Calculated properties

[r2SCAN+U] AgVSiO5 (space group Imm2): density ρ = 4.16 g/cc, energy relative to competing phases = 91 meV atom⁻¹
[r2SCAN+rVV10] Li3PH2 (space group Pmc21): density ρ = 1.39 g/cc, cohesive energy = 2.69 eV/atom
[PBE] ZrCoAl (space group Cmcm): density ρ = 6.36 g/cc, energy relative to competing phases = 72 meV atom⁻¹, cohesive energy = 5.38 eV/atom, electronic DOS g(E_F) = 0.85 per eV per atom
[r2SCAN] Ca3MnS4 (space group R-3m): density ρ = 2.92 g/cc, energy relative to competing phases = 42 meV atom⁻¹, cohesive energy = 4.75 eV/atom